Simulation summary

According to DFT-r2SCAN, amorphous Ta80Si20 (remark: a learned potential made the glass; this method failed its lab check) has a thermal conductivity at 100 K of 1.79 W/(m K), a thermal conductivity at 150 K of 2.52 W/(m K), a thermal conductivity at 200 K of 3.23 W/(m K), a thermal conductivity at 250 K of 3.94 W/(m K), a thermal conductivity at 400 K of 6.05 W/(m K) and a thermal conductivity at 500 K of 7.48 W/(m K).
At the DFT-r2SCAN level, BaPt4B (#62) shows a calculated VBM–CBM gap of 0.0 eV.
According to DFT-r2SCAN, a ReTi gate electrode on a-Al2O3 (remark: a learned potential made the glass; this method failed a lab check: effective work function on HfO₂) has an effective metal work function of 3.901 eV.
At the DFT-r2SCAN level, La2GeS5 (#14) (300 K) shows a κ_lat (a axis) of 1.5 W/(m K), a phonon thermal conductivity along b of 1.7 W/(m K) and a κ_lat (c axis) of 1.7 W/(m K).